Simulation summary

compound	symmetry	case	theory	remark	surface energy σ [J/m²]
FePt2Cu	P4/mmm	(212) facet	DFT (r2SCAN)	-	2.01
RuCo2Ni2Al5	Amm2	(010) facet, thickness t = 6.0 Å	PET-OMat-S (machine-learned potential)	-	1.91
monoclinic AlNbO4	C2/m	(001) surface, ending in O over AlO	DFT (r2SCAN)	-	0.59
C6H6O8N4F4	P21/c	(100) surface	r2SCAN+rVV10	-	0.15
Ca2Pd3	R-3m	(10-14) facet	r2SCAN+rVV10	-	0.84
In2Te3	R-3c	(10-11) surface, 6.1 Å film	PET-MAD-S 1.6 (machine-learned potential)	-	0.09
Hf3ZrB4N	Pmmm	(001) facet	DFT (PBEsol)	-	2.31
KNa2P	Fm-3m	(111) facet	DFT (r2SCAN)	may be polar	0.49
CaLaAgSeS2	Pnma	(210) surface	DFT (r2SCAN)	-	0.57
Be2GeSiP4	I-4	(121) facet	r2SCAN+rVV10	-	1.39
BiCo2O6	P-31m	(10-11) facet	DFT (r2SCAN)	-	0.88
Ag8Zn3Sc4ZrF28	P1	(100) facet	DFT (r2SCAN)	-	0.40
Y5Cu3	P4/mmm	(100) facet, terminated by a half layer of Y2Cu2, with Y3Cu beneath	DFT (r2SCAN)	-	1.41
BaHgIn	Imm2	(121) facet	DFT (r2SCAN)	-	0.59
LaCu4Al	Cmmm	(010) facet	DFT (r2SCAN)	-	1.28
Pt2In2O7	Fd-3m	(110) surface	DFT (r2SCAN)	-	2.28